Simulation summary

Crystal; Symmetry; Theory; Remark; Result
PtPd₂Ni₆; C2/m, #12; GGA-PBEsol; -; "volume of the unit cell 215.8 Å³; number of formula units Z 2; volume per atom 11.99 Å³"
Li3Fe3NbO8; R-3m; PET-OMat-S (machine-learned potential); -; unit cell volume (hexagonal axes, 45 atoms) 479.4 Å³
CsIn₂GaTh₃Te₃; Immm, #71; r2SCAN+rVV10; -; "unit cell volume 1372 Å³; number of atoms in the cell 40; volume per atom 34.31 Å³"
AuCdPb; F4̄3m, #216; r²SCAN; -; "unit cell volume 302.6 Å³; number of atoms in the cell 12"
chalcopyrite copper aluminum diselenide; -; GGA-PBEsol; -; cell volume V (Z = 4) 341.4 Å³
ordered Ga₀.₅Al₀.₅Sb; I4̄2d, #122; HSE06+D3; -; unit cell volume (16 atoms) 446.1 Å³
ordered Ga₀.₇₅Al₀.₂₅P; P3m1, #156; r²SCAN; -; conventional cell volume (8 atoms) 162.5 Å³
YSc₂AlN₄; Cmmm, #65; PET-OMat-S (machine-learned potential); -; "volume of the unit cell 185.3 Å³; number of formula units Z 2"
MnPt₂; I4₁/amd, #141; r²SCAN; -; volume of the unit cell (Z = 8) 358.1 Å³
Nb₂MoAl; Ama2, #40; r²SCAN; -; unit cell volume (Z = 4) 265.7 Å³
FeCoAu₄; Pm, #6; r²SCAN; -; "unit-cell volume 95.70 Å³; number of atoms in the cell 6"
HfZn₄; I4/m, #87; r²SCAN; -; conventional cell volume (Z = 2) 157.0 Å³
ordered Sc₀.₅In₀.₅N; R3̄m, #166; PET-MAD-S 1.6 (machine-learned potential); -; "volume of the unit cell (hexagonal axes) 142.8 Å³; number of atoms in the cell 12"
Pb₅S₂I₆; C2/m, #12; BLYP; it relaxed far from the starting structure; "cell volume V 1203 Å³; number of atoms in the cell 26"
Cr₁₇FeSi₃₆; P4/mmm, #123; r²SCAN; -; "unit cell volume 626.9 Å³; number of atoms in the cell 54; volume per atom 11.61 Å³"
CsScZnF₆; P312, #149; r²SCAN; -; "cell volume V 168.4 Å³; number of atoms in the cell 9"
FeB-type TiSi; Pnma; PET-MAD-S 1.6 (machine-learned potential); -; cell volume (Z = 4) 118.6 Å³
Pb₃S₂Se; P3̄m1, #164; r²SCAN; -; "cell volume (Z = 1) 165.4 Å³; volume per atom 27.56 Å³"
Li₂O (lithium oxide); P6₃mc, #186; r²SCAN; -; "cell volume 96.48 Å³; number of formula units Z 4"
SnMoS4; Cm; vdW-DF; -; unit cell volume (12 atoms) 270.5 Å³
Pb₄SnS₅; I4/mmm, #139; GGA-PBE; -; "volume of the unit cell 530.8 Å³; number of formula units Z 2"
Pd₂MnSn; P4/mmm, #123; r²SCAN; -; "unit-cell volume 66.00 Å³; number of formula units Z 1; volume per atom 16.50 Å³"
PdAuSn₈; C222, #21; r²SCAN; -; "unit-cell volume (Z = 2) 495.5 Å³; volume per atom 24.78 Å³"
Rb₄SrBr₆; R3̄c, #167; r2SCAN+rVV10; -; unit cell volume (hexagonal axes, 66 atoms) 2494 Å³
Ti₂AgCu; P4mm, #99; GGA-PBEsol; -; unit-cell volume (Z = 1) 60.52 Å³
Au₄N₃Br₃; C2, #5; GGA-PBE; -; unit-cell volume (20 atoms) 427.4 Å³
CsAuO; Cmcm; r2SCAN+rVV10; -; "cell volume V 349.2 Å³; number of atoms in the cell 12; volume per atom 29.10 Å³"
Cs₂SbCl₆; I4₁/amd, #141; r2SCAN+rVV10; -; "unit cell volume 2195 Å³; number of atoms in the cell 72"
MoPt₂Co; Cmcm, #63; GGA-PBEsol; -; "cell volume V 220.5 Å³; number of atoms in the cell 16"
CsRbAgCl₇; I4̄m2, #119; TM; -; cell volume V (Z = 2) 581.7 Å³
Au2SO4; Fddd; r2SCAN+D3(BJ); -; "volume of the conventional unit cell 899.3 Å³; number of formula units Z 8"
La7LuCu6O21; R-3; r2SCAN+U; -; "cell volume V (hexagonal axes) 2520 Å³; number of formula units Z 6; volume per atom 12.00 Å³"